Holes in AgInGa4Te8 [C2] was studied in r²SCAN with spin–orbit coupling (remark: The undoped crystal's own electrons and holes change the coefficient by 10 μV/K or more up to 10¹⁸ per cm³ at 600 K and up to 10¹⁹ at 900 K, and the second set's often at heavier doping and lower temperature too. Those values, of which some even have their sign reversed, hang on the gap, and on giving electrons and holes the same relaxation time. r2SCAN usually makes a gap too narrow. HSE06 gives these bands a gap of 0.75 eV), where its maximum PF/τ at 300 K equals 6.7 ×10¹⁰ W/(m K² s), its maximum PF/τ at 600 K equals 17 ×10¹⁰ W/(m K² s) and its maximum PF/τ at 900 K equals 24 ×10¹⁰ W/(m K² s).
Within r²SCAN, AsNiV6 [Pm-3, No. 200] is found to have a Bader volume averaged over V sites of 11.5 Å^3, a Bader volume averaged over Ni sites of 15.7 Å^3 and a Bader volume averaged over As sites of 18.5 Å^3.
Al2BaIr2 [P4/nmm, No. 129] was studied in r²SCAN, where its absorption cross section per particle volume (C_abs/V) for a small sphere immersed in water, 400 to 700 nm equals 14 μm²/μm³ and its absorption cross section per particle volume (C_abs/V) for a small sphere immersed in water, 700 to 1350 nm equals 5.3 μm²/μm³.
Within r²SCAN with spin–orbit coupling, n-type carriers in layered perovskite Nb2O7Sr2 [Cmc2_1, No. 36] is found to have a maximum PF/τ at 300 K of 5.7 ×10¹⁰ W/(m K² s), a maximum PF/τ at 600 K of 15 ×10¹⁰ W/(m K² s) and a maximum PF/τ at 900 K of 25 ×10¹⁰ W/(m K² s).
Ag2UO4 [I4/mmm] was studied in MACE-MPA-0 (machine-learned potential), where its lowest Γ-point phonon frequency excluding acoustic modes (imaginary reported as negative) equals -52.30 cm-1.
Al2O4Sr [P6_122, No. 178] was studied in r²SCAN, where its average partial charge on strontium by Bader partitioning equals 1.67 e, its average partial charge on aluminum by Bader partitioning equals 2.56 e and its average partial charge on oxygen by Bader partitioning equals -1.70 e.
Pd4Sc5Zr [P4/mmm, No. 123] was studied in r²SCAN (remark: metallic, and in good metals electrons carry most of the heat), where its Pugh's ratio B/G equals 2.49, its longitudinal elastic wave velocity (vl) equals 4.98 km s⁻¹, its transverse wave speed cT equals 2.55 km s⁻¹, its average acoustic velocity equals 2.85 km s⁻¹, its Debye temperature equals 318 K and its κ_min equals 0.79 W/m·K.
Within HSE06, C9H10F6O5 [P2_1, No. 4] is found to have a calculated smallest valence-to-conduction band separation at the same k-point of 6.68 eV and a calculated band gap with SOC of 6.60 eV.
Within r²SCAN, Cr6MnV5 [Cmmm, No. 65] is found to have a magnetisation μ0M of 0.20 T and a spin polarisation P(EF) of -66 %.
The (11-20) surface of ordered In0.25Ga0.75P0.75As0.25 [R3m, No. 160] (4.0 Å thin film) was studied in HSE06, where its calculated minimum direct band gap equals 2.639 eV.
Within GGA-PBEsol, Cu2GeHgSSe3 [Cm, No. 8] is found to have a lowest Γ-point phonon frequency excluding acoustic modes (imaginary reported as negative) of 36.07 cm-1.
Cs vacancy in cubic perovskite CsCaF3 [Pm-3m] was studied in HSE06 (remark: further charges may be stable), where its ε(0/-1) − Ev equals 0.63 eV and its Ec − ε(0/-1) equals 8.61 eV.